Computed values

Compound; Space group; System; Theory; Density of states within about 0.4 eV of the Fermi energy [states/eV per atom]
Bi6OsO12; No. 148; external pressure of 8 GPa; DFT (r2SCAN); 0.305